Computed values

With r²SCAN with HSE06 band edges, we obtain for substitutional vanadium on the W site in orthorhombic strontium tungsten nitride (Sr3WN4) (space group Pmn2_1, no. 31) a N_unpaired (q = +1) of 2, a N_unpaired (q = 0) of 1 and a N_unpaired (q = -1) of 0.00.
Calculations on N on O's site in delafossite AgInO2 (space group R-3m) with r²SCAN with HSE06 band edges (remark: further charges may be stable) yield a N_unpaired (q = 0) of 1 and a N_unpaired (q = -1) of 0.00.
With r²SCAN with HSE06 band edges, we obtain for substitutional C on the N site in w-BN (space group P6_3mc, no. 186) a N_unpaired (q = 0) of 1 and a N_unpaired (q = -1) of 0.00.
With r²SCAN+rVV10 with HSE06 band edges, we obtain for a native Sb interstitial in aluminum antimonide (AlSb) (remark: further charges may be stable) a N_unpaired (q = +3) of 0.00, a N_unpaired (q = +1) of 0.00, a N_unpaired (q = 0) of 1 and a N_unpaired (q = -1) of 0.00.
With r²SCAN+rVV10 with HSE06 band edges, we obtain for substitutional As on the S site in orthorhombic cesium copper sulfide (CsCuS4) (space group P2_12_12_1, no. 19) (Wyck. 4a, frac. coords. 0.15 0.36 0.85) a N_unpaired (q = +1) of 0.00, a N_unpaired (q = 0) of 1 and a N_unpaired (q = -1) of 0.00.
Calculations on a native O interstitial in monoclinic BaAs2O6 (space group C2/c, no. 15) with r²SCAN with HSE06 band edges yield a N_unpaired (q = +2) of 0.00, a N_unpaired (q = +1) of 1, a N_unpaired (q = 0) of 0.00, a N_unpaired (q = -1) of 1 and a N_unpaired (q = -2) of 0.00.
Calculations on an Y vacancy in triclinic yttrium copper oxide (Y3CuO6) (space group P-1, no. 2) (Wyckoff site 2i, x = 0.39, y = 0.47, z = 0.73) with r²SCAN with HSE06 band edges (remark: further charges may be stable) yield a N_unpaired (q = +2) of 1, a N_unpaired (q = +1) of 2, a N_unpaired (q = 0) of 1, a N_unpaired (q = -1) of 0.00, a N_unpaired (q = -2) of 1 and a N_unpaired (q = -3) of 0.00.
Calculations on substitutional Cl on the S site in monoclinic FePS (space group P2_1/c, no. 14) with r²SCAN with HSE06 band edges yield a N_unpaired (q = +1) of 0.00 and a N_unpaired (q = 0) of 1.
With r²SCAN with HSE06 band edges, we obtain for a native Sn interstitial in cubic strontium tin oxide (Sr6SnO8) (space group Fm-3m, no. 225) (remark: further charges may be stable) a N_unpaired (q = +4) of 0.00, a N_unpaired (q = +3) of 1, a N_unpaired (q = +2) of 0.00 and a N_unpaired (q = 0) of 0.00.
Calculations on interstitial Te in Zn3BeTe4 (space group I-42m) with r²SCAN+rVV10 with HSE06 band edges (remark: further charges may be stable) yield a N_unpaired (q = +1) of 1, a N_unpaired (q = 0) of 0.00 and a N_unpaired (q = -2) of 0.00.
With r²SCAN with HSE06 band edges, we obtain for N on O's site in Pb2(SO4)F2 (space group C2/c) (site 8f at 0.09 0.36 0.29) a N_unpaired (q = +1) of 2, a N_unpaired (q = 0) of 1 and a N_unpaired (q = -1) of 0.00.
With r²SCAN with HSE06 band edges, we obtain for substitutional C on the O site in hexagonal lithium oxide (Li2O2) (space group P-62m, no. 189) (4h (1/3, 2/3, z) site with z = 0.19) (remark: further charges may be stable) a N_unpaired (q = 0) of 0.00, a N_unpaired (q = -1) of 1 and a N_unpaired (q = -2) of 0.00.
Calculations on a Be vacancy in tetragonal magnesium beryllium tin arsenide (MgBeSn2As4) (space group I-4, no. 82) with r²SCAN+rVV10 with HSE06 band edges yield a N_unpaired (q = +1) of 1, a N_unpaired (q = 0) of 0.00 and a N_unpaired (q = -2) of 0.00.
With r²SCAN with HSE06 band edges, we obtain for substitutional B on the Si site in HP2-SiS2 (space group P2_1/c, no. 14) (on the 4e position, fractional coordinates 0.06, 0.14, 0.34) (remark: further charges may be stable) a N_unpaired (q = 0) of 1 and a N_unpaired (q = -1) of 0.00.
With r²SCAN with HSE06 band edges, we obtain for Ge on Ta's site in GeTa2O6 (space group Cc) (site 4a at 0.16 0.25 0.37) (remark: further charges may be stable) a N_unpaired (q = +1) of 0.00, a N_unpaired (q = 0) of 1 and a N_unpaired (q = -1) of 0.00.
With r²SCAN with HSE06 band edges, we obtain for a native O interstitial in triclinic bismuth copper tungsten oxide (BiCuW2O8) (space group P-1, no. 2) (remark: further charges may be stable) a N_unpaired (q = -1) of 1 and a N_unpaired (q = -2) of 0.00.